DFT results

When Mg5Ir6Sn (Cmmm) is calculated with r2SCAN, the nearest neighbours (Mg–Ir) is 2.67 Å and the nearest neighbours (Ir–Sn) is 2.70 Å.
When orthorhombic Rb₂TiTeSe₂ (Cmcm) is calculated with r2SCAN+rVV10, the electrons per atom (filled shells, Rb 4p) is 6.0, the band centre from the valence band top (filled shells, Rb 4p) is -11.02 eV, the electrons per atom (filled shells, Ti 3d) is 2.7, the band centre from the valence band top (filled shells, Ti 3d) is -2.13 eV, the electrons per atom (filled shells, Te 5s) is 1.8 and the band centre from the valence band top (filled shells, Te 5s) is -9.78 eV.